{"compound": "N₃ScZr₂", "space_group": "P3̄m1", "method": "r²SCAN", "unit-cell volume [Å³]": 71.10, "number of atoms in the cell": 6, "volume per atom [Å³]": 11.85}
{"compound": "C₅OTi₆", "space_group": "C2/m", "method": "GFN1-xTB (tight binding)", "unit-cell volume [Å³]": 235.9, "number of atoms in the cell": 24}